According to DFT (r2SCAN), WMnB2 (space group Amm2) has a unit cell volume (Z = 2) of 76.48 Å³.
At the DFT (PBEsol) level, AlAu2 (space group Cmc21) shows a volume of the unit cell (12 atoms) of 202.7 Å³ and a volume per atom of 16.89 Å³.
According to r²SCAN+SOC, SrNa4P2 (space group R-3m) has a cell volume (hexagonal axes) of 499.1 Å³ and a number of atoms in the cell of 21.
At the DFT (r2SCAN) level, InYLa2 (space group P4/mmm) shows a cell volume V (4 atoms) of 125.1 Å³.
At the DFT (r2SCAN) level, SrK2Br3Cl (space group P-4) shows a unit cell volume of 872.5 Å³ and a number of atoms in the cell of 28.
According to DFT (r2SCAN), K2BeF4 (space group Fddd) has a unit cell volume of 894.9 Å³ and a number of formula units Z of 8.
At the r²SCAN+rVV10 level, C9H7NS2 (space group P21/c) shows a volume of the unit cell (Z = 4) of 844.4 Å³.
According to DFT (r2SCAN), Zr2HfScN4 (space group R-3m) has a volume of the unit cell (hexagonal axes) of 282.5 Å³ and a number of atoms in the cell of 24.
According to DFT (r2SCAN), In3PdRh2Y3 (space group P-62m) has a unit-cell volume of 191.8 Å³ and a number of formula units Z of 1.
According to DFT-LDA, zirconium silicon telluride (ZrSiTe) (space group P4/nmm) (remark: doubtful: it relaxed to a cell whose proportions differ from the given one's by over 8%) has a unit-cell volume of 124.7 Å³, a number of atoms in the cell of 6 and a volume per atom of 20.78 Å³.
At the MACE-MPA-0+D3(BJ) (machine-learned potential) level, gallium(III) antimonide (GaSb) shows a volume of the unit cell of 229.8 Å³ and a number of formula units Z of 4.
At the DFT (r2SCAN) level, RbBiF6 (space group R-3) shows a cell volume V (hexagonal axes) of 401.0 Å³ and a number of atoms in the cell of 24.
At the DFT-LDA level, ordered In0.5Al0.5P0.5As0.5 (space group R3m) shows a cell volume V (hexagonal axes, 12 atoms) of 283.2 Å³ and a volume per atom of 23.60 Å³.
At the DFT (PBEsol) level, WTiGe2Si2 (space group F222) shows a unit cell volume of 343.8 Å³, a number of formula units Z of 4 and a volume per atom of 14.33 Å³.
According to hybrid DFT (HSE06), barium metaniobate (BaNb2O6) (space group Pmma) has a cell volume of 252.0 Å³ and a number of formula units Z of 2.
At the DFT (PBE) level, OsSe2 (space group Pa-3) shows a cell volume (Z = 4) of 217.5 Å³.
At the GFN1-xTB (tight binding) level, Ti7ZrN8 (space group P2/m) shows a volume of the conventional unit cell of 147.3 Å³, a number of formula units Z of 1 and a volume per atom of 9.203 Å³.
At the DFT (PBEsol) level, niobium(IV) carbide (NbC) (space group P-6m2) shows a cell volume V (2 atoms) of 22.69 Å³ and a volume per atom of 11.35 Å³.
According to DFT (r2SCAN), La4H11F (space group Cm) has a unit-cell volume (32 atoms) of 397.1 Å³ and a volume per atom of 12.41 Å³.
At the BLYP level, TiAu2 (space group I4/mmm) shows a unit cell volume (Z = 2) of 109.6 Å³.
At the vdW-DF3-opt2 level, Al4NAs2Bi (space group I-4) shows a cell volume (Z = 2) of 334.6 Å³.
At the r²SCAN+rVV10 level, Ho2SmK3Te6 (space group C2/m) shows a unit-cell volume of 840.0 Å³ and a number of atoms in the cell of 24.
At the DFT (PBEsol) level, ZrVBi (space group I4/mmm) shows a volume of the unit cell (Z = 4) of 251.3 Å³ and a volume per atom of 20.94 Å³.
At the PET-MAD-S 1.6 (machine-learned potential) level, GaY3Se2 (space group Immm) shows a cell volume of 299.7 Å³ and a number of formula units Z of 2.